Calculated properties

DFT-PBEsol predicts that Zn$_3$HgMg$_2$O$_6$ [P3m1, no. 156] has a conventional cell volume of 150.6 Å³ and a number of atoms in the cell of 12.
SevenNet-l3i5 (machine-learned potential) predicts that TiGe$_3$O$_6$ [P4/mmm, no. 123] has a unit-cell volume (Z = 1) of 113.1 Å³.
DFT-r2SCAN predicts that BaGe$_2$NbN$_5$ [P2$_1$2$_1$2$_1$, no. 19] has a conventional cell volume (Z = 4) of 559.4 Å³.
DFT-r2SCAN predicts that KCuHfS3 [Cmcm] has a conventional cell volume (Z = 4) of 509.9 Å³.
RPBE gives K2PdBr4 [P4/mmm] a volume of the conventional unit cell (7 atoms) of 278.1 Å³ and a volume per atom of 39.72 Å³.
DFT-PBE gives pyrochlore Hf$_2$Lu$_2$O$_7$ a unit cell volume of 1122 Å³ and a number of atoms in the cell of 88.
DFT (LDA) predicts that Ga$_3$AlZn$_4$Ca$_2$ [C222, no. 21] has a conventional cell volume of 355.7 Å³ and a number of atoms in the cell of 20.
PET-MAD-S 1.6 (machine-learned potential) gives ordered Si$_{0.5}$Ge$_{0.5}$ [Cm, no. 8] a unit-cell volume of 356.7 Å³ and a number of atoms in the cell of 16.
DFT-r2SCAN gives Ti$_3$CrS$_6$ [R-3, no. 148] a cell volume V (hexagonal axes, Z = 3) of 531.3 Å³.
PET-MAD-S 1.6 (machine-learned potential) predicts that MgCdSeS [P1] has a unit cell volume of 199.9 Å³, a number of atoms in the cell of 8 and a volume per atom of 24.99 Å³.
PET-OMat-S (machine-learned potential) gives Fe3GeO4 [I-42m] (remark: not the ground state) a volume of the conventional unit cell (Z = 2) of 225.6 Å³.
HSEsol gives Zn$_{15}$Hg$_8$Mg$_8$CaSe$_{32}$ [P-4, no. 81] a unit cell volume (64 atoms) of 1601 Å³.